Computed values

Within r2SCAN, GdCuO₂ [R3̄m] is found to have a net magnetic moment of 0.00 μB/formula unit.
Within r2SCAN+rVV10, InS [I4/mcm] is found to have a net moment per formula unit of 0.00 μB.
CdSn2As2 [F222] was studied in r2SCAN+rVV10, where its total magnetization equals 0.00 μB per formula unit.
Within r2SCAN+U+rVV10, Co₂OI₂ [I4/mmm] is found to have a net magnetic moment of 0.00 μB/formula unit.
Ti₂MnSi₂ [Immm] was studied in r2SCAN, where its total spin moment per formula unit equals 0.00 μB.
Within WC, Sc2CrPd9 [P4/mmm] (remark: other calculations of this phase find no net moment) is found to have a magnetic moment of 2.4 μB/formula unit.
Within r2SCAN+rVV10, NaFeCl₄ [Cmcm] is found to have a magnetic moment of 0.00 μB per formula unit.
NiMn₂Se₄ [Fd3̄m] was studied in PBE (remark: doubtful), where its total magnetic moment per formula unit equals 5.95 μB.